{"formula": "CaPtPb2O6", "sg": "Cmmm, No. 65", "case": "+3% uniaxial strain along [100]", "xc": "r²SCAN", "longest distance from Pt to its first shell of neighbours [Å]": 1.999, "mean transverse strain [%]": -0.909}